Calculated properties

With MACE-MPA-0 (machine-learned potential), we obtain for Al$_5$CuAg$_4$ (P$\bar{6}$m2, no. 187) a formation enthalpy of -0.06 eV/atom.
Calculations on ordered Nb$_{0.5}$Ta$_{0.5}$Mo$_2$ (Cmmm, no. 65) with PBEsol yield a DOS near E$_F$ (about ±0.2 eV) of 0.444 states/eV per atom, a Hill shear modulus of 110.7 GPa, a modulus of elasticity (Hill average) of 289.9 GPa, a Hill-averaged Poisson ratio of 0.309, a speed of sound (longitudinal, polycrystalline) of 5.939 km s⁻¹ and a transverse elastic wave velocity in the polycrystal of 3.120 km s⁻¹.
With MGGAC, we obtain for substitutional Sc on the Zr site in MoZr$_2$B$_6$ (P6/mmm, no. 191) (site fraction 1/12) a DOS near E$_F$ (about ±0.4 eV) of 0.331 states/eV per atom.
With HSE06, we obtain for interstitial Co diffusion in cuprite Cu$_2$O (Pn$\bar{3}$m, no. 224) (charge state 0, unpaired electrons: 3) (remark: The search reached its limit of time before it had tried every likely hop, so a lower path is likelier than usual; Not every hop of the path was converged in the final supercell) a migration energy (E$_m$) for three-dimensional transport of 0.78 eV.
Calculations on amorphous 59.9SnO$_2$-27.1ZnO-13Ga$_2$O$_3$ (mol%) with r2SCAN with HSE06's shift (remark: a learned potential made the glass) yield a refractive index at a wavelength of 633 nm of 2.030.
With PET-OMAD-S+D3(BJ) (machine-learned potential), we obtain for Al$_2$Ga$_3$InN$_6$ (Pmm2, no. 25) a Hill shear modulus of 90.53 GPa, a modulus of elasticity (Hill average) of 233.0 GPa, a Hill-averaged Poisson ratio of 0.287, a calculated Vickers hardness (empirical relation) of 13.67 GPa, a speed of sound (longitudinal, polycrystalline) of 7.372 km s⁻¹ and a transverse elastic wave velocity in the polycrystal of 4.031 km s⁻¹.
With r2SCAN, we obtain for V$_{11}$Hf$_3$C$_{12}$ (R$\bar{3}$, no. 148) a theoretical density of 7.59 g/cm3, a ΔE vs. competing phases of 107 meV atom⁻¹, an atomisation energy per atom of 6.88 eV/atom and a D(E$_F$) of 0.37 per eV per atom.
Calculations on BaNbVO6 (P3) with r2SCAN yield a Raman shift of the strongest line of 752 cm^-1, a percentage of the total Raman spectral area in the strongest line of 35, an absolute Raman efficiency of the dominant peak of 850 ×10⁻⁹ per cm per sr, a total Raman scattering efficiency of 2400 ×10⁻⁹ per cm per sr and an isotropic average of the electronic dielectric tensor of 4.26.
With BEEF-vdW, we obtain for ordered TiCl$_{1.5}$Br$_{1.5}$ (Amm2, no. 38) a theoretical E$_g$^dir of 0.226 eV.
With r2SCAN+rVV10, we obtain for MgTl$_6$Br$_8$ (Fm$\bar{3}$m, no. 225) a principal component of the electric field gradient at the thallium site of 7.16 ×10²¹ V/m², an asymmetry parameter η of the Tl EFG tensor of 0.43 and a principal component of the electric field gradient at the magnesium site of 0.00 ×10²¹ V/m².
With r2SCAN+rVV10, we obtain for V$_3$IrTe$_8$ (C2/m, no. 12) a 5p orbital population per Te atom (occupied states) of 4.2 and an occupied Te 5p band center relative to the Fermi level of -2.91 eV.
With r2SCAN, we obtain for Cr$_2$BaAs$_2$ (I4/mmm, no. 139) a net magnetization of 0.00 μB/atom.
With r2SCAN+rVV10, we obtain for Fr$_6$Br$_3$Cl$_2$ (C2/m, no. 12) an energy above the ground-state hull of 67 meV atom⁻¹, a theoretical density of 4.78 g/cm3 and a ΔH$_f$ (incl. SOC) of -1.845 eV/atom.
Calculations on Sc$_4$CaTe$_6$ (Cmcm, no. 63) with r2SCAN+rVV10 yield a mean atomic volume of 27.8 Å³ per atom.
Calculations on BaAu11Ge (C2/m) with r2SCAN yield a plasma energy of 4.09 eV, an rms electron group velocity at E$_F$ of 7.08 ×10⁵ m/s, a ρ$_{0λ}$ product of 22.0 ×10⁻¹⁶ Ω m², a min. plasma freq. of 3.89 eV, a max. plasma freq. of 4.39 eV and a product of resistivity and electron mean free path along the most favourable axis of 19.8 ×10⁻¹⁶ Ω m².
Calculations on the beta-Zn$_2$BaAs$_2$ (101) surface (top layer As, then Zn) with r2SCAN yield a perpendicular relaxation of the outermost arsenic atoms away from the slab's central plane of 0.00 Å.
With LDA, we obtain for TaZr$_2$Ba$_3$O$_9$ (P$\bar{3}$m1, no. 164) a DOS near E$_F$ (about ±0.4 eV) of 0.183 states/eV per atom.
With G₀W₀@HSE06, we obtain for MnCu$_3$LiTeO$_6$ (C2, no. 5) (start: HSE06) a bandgap from single-shot GW on top of HSE06 of 2.59 eV, a G0W0/HSE06 lowest spin-allowed direct bandgap of 2.59 eV, a CBM spin splitting ΔE$_{CBM}$ (G₀W₀/HSE06) of 0.00 eV and a VBM spin splitting (G0W0, HSE06 starting point) of 0.00 eV.
With r2SCAN, we obtain for CrSc$_6$Sb$_2$ (P$\bar{6}$2m, no. 189) a DOS(E$_F$) of 0.28 per eV per atom.
Calculations on IrRhLu$_2$ (Fm$\bar{3}$m, no. 225) with r2SCAN yield an avg. Bader vol. (Lu) of 13.3 Å^3, an avg. Bader vol. (Rh) of 21.8 Å^3 and an avg. Bader vol. (Ir) of 25.7 Å^3.
Calculations on SnPtSe$_4$ (P2/m, no. 10) with r2SCAN+rVV10 and r2SCAN yield a hole–LO-phonon Fröhlich coupling α$_h$ of 0.418, a binding energy of the hole polaron of 8.6 meV, a polaron mass for holes of 0.45 m₀ and an effective LO phonon energy ħω_LO of 20 meV.
Calculations on In$_2$ZrMg (P4/mmm, no. 123) with r2SCAN yield a Re(ε) at 633 nm of 6.5 and an imaginary permittivity ε″ at 633 nm of 24.
Calculations on Al$_5$Ta (P6$_3$22, no. 182) with r2SCAN yield a mean atomic volume of 15.9 Å³ per atom.
Calculations on Ag3NbTe4 (P-43m) with r2SCAN+rVV10 yield a 4d orbital population per Ag atom (occupied states) of 9.8, a centre of gravity of the occupied Ag 4d states with respect to the top of the valence band of -4.45 eV, a 4d orbital population per Nb atom (occupied states) of 4.3, a centre of gravity of the occupied Nb 4d states with respect to the top of the valence band of -2.43 eV, a 5s orbital population per Te atom (occupied states) of 1.8 and a centre of gravity of the occupied Te 5s states with respect to the top of the valence band of -11.22 eV.
With r2SCAN, we obtain for Y4Mg3Ru2 (P2/m) a 4d orbital population per Y atom (occupied states) of 2.2, an occupied Y 4d band center relative to the Fermi level of -1.64 eV, a 4d orbital population per Ru atom (occupied states) of 7.6 and an occupied Ru 4d band center relative to the Fermi level of -2.13 eV.
Calculations on PdRhLa$_2$ (Amm2, no. 38) with PET-OMat-S (machine-learned potential) yield a lowest optical phonon frequency at Γ (imaginary shown as negative) of 64.93 cm^-1.
With r2SCAN, we obtain for SrNiGe2 (Cmcm) an electron-phonon coupling parameter λ$_{ep}$ of 0.47, a proportion of the total e-ph coupling strength λ carried by the three lowest-lying branches of 26 %, a critical temperature for superconductivity of 0.75 K, an anisotropic superconducting transition temperature of 1.0 K, a superconducting transition temperature from the McMillan formula of 0.85 K and a T$_c$^AD of 0.87 K.
With r2SCAN, we obtain for monoclinic FeGe (evaluated at temperature T = 300 K) (remark: metallic, and in good metals electrons carry most of the heat; the lattice part leaves out scattering by electrons, so may be too high) a lattice thermal conductivity (κ$_l$) along [100] of 3.1 W/m-K, a lattice thermal conductivity along the b axis of 5.0 W/m-K and a κ$_L$,c of 5.6 W/m-K.
With r2SCAN, we obtain for Mg3VH7 (P63/mmc) a first-neighbor distance r(V–H) of 1.76 Å and a first-neighbor distance r(Mg–H) of 1.91 Å.
Calculations on CdLi$_2$GeS$_4$ (Pmn2$_1$, no. 31) with BLYP yield a formation enthalpy of -0.94 eV/atom.
Calculations on In$_4$CdAs$_4$Te (P$\bar{3}$m1, no. 164) with r2SCAN+rVV10 yield a formation enthalpy of -0.29 eV/atom.
Calculations on FeAs$_2$ (Pnnm, no. 58) with r2SCAN yield a lowest optical phonon frequency at Γ (imaginary shown as negative) of 134.7 cm^-1.